Calculated properties

compound & space group & method & remark & result \\
\hline
V-Zn compound V$_3$Zn & Pmm2, No. 25 & SevenNet-l3i5 (machine-learned potential) & doubtful: it relaxed to a cell whose proportions differ from the given one's by over 8% & unit cell volume 56.08 Å³; number of formula units Z 1; volume per atom 14.02 Å³ \\
hafnium tantalum titanium nitride Hf$_2$TaTiN$_4$ & Cmmm, No. 65 & PBEsol & - & unit-cell volume 171.8 Å³; number of atoms in the cell 16 \\
scandium plutonium oxide ScPuO$_4$ & R$\bar{3}$m, No. 166 & r²SCAN & - & cell volume (hexagonal axes, Z = 3) 209.0 Å³ \\
Sr$_{16}$Sc$_{15}$SbO$_{40}$ & Cm, No. 8 & r²SCAN & - & cell volume 2114 Å³; number of atoms in the cell 144 \\